Computed values

r2SCAN meta-GGA run on cubic hafnium oxide in Fm-3m finished: calculated band gap = 4.3 eV [lab value: HfO2 (amorphous): band gap = 5.7 eV (electron energy loss spectroscopy)]